First-principles data

Within BLYP, CoFeTaTi [F-43m] (remark: another spin order may be lower) is found to have a total spin moment of 1.76 μB/formula unit.
CuSTl [P4/nmm] was studied in r²SCAN, where its total spin moment equals 0.00 μB/formula unit.
Within r²SCAN+rVV10, Rb3LiCl4 [R-3c] is found to have a total spin moment of 0.00 μB/formula unit.
CoCu3 [C2/m] was studied in r²SCAN (remark: another spin order may be lower), where its total spin moment equals 1.9 μB/formula unit.
Within r²SCAN+rVV10, F3Hg3O2Tl [Pc] is found to have a total spin moment of 0.00 μB/formula unit.
Al2In3Mn4O14 [P321] was studied in PBE+U (remark: another spin order may be lower), where its total spin moment equals 15.00 μB/formula unit.
CuCdHfSnO6 [R3] was studied in r²SCAN+rVV10 (remark: another spin order may be lower), where its total spin moment equals 1.0 μB/formula unit.
Within r²SCAN, CdSe5Zn4 [I-4] is found to have a total spin moment of 0.00 μB/formula unit.